Calculated properties

- Cs2RbKCl2F2 (P2/m): r2SCAN+D3(BJ) unit cell volume (8 atoms) 255.5 Å³
- K2NaGaAs2 (Ibam, orthorhombic): HSEsol unit cell volume 643.0 Å³, number of atoms in the cell 24
- PdIrCo6 (Pmm2): PBEsol unit cell volume (Z = 1) 92.86 Å³
- Hf3Si3N8 (Imm2, orthorhombic): r2SCAN unit cell volume 311.1 Å³, number of formula units Z 2, volume per atom 11.11 Å³